Calculated properties

Zr11.9La4.4Te17.7O65.9 glass; DFT (r2SCAN) (remark: a learned potential made the glass); static dielectric constant 18.476